First-principles data

Crystal, Space group, Method, Static dielectric constant ε_0
perovskite TlCrO3, -, r2SCAN+U and HSE06, 22
Ruddlesden-Popper Ca2MnO4, "I41/acd, tetragonal", PBEsol+U, 24
ScInS3, Cmc21, r2SCAN and r2SCAN+rVV10, 12
Na5Tm4Si4O16F, "I-4, tetragonal", r2SCAN, 11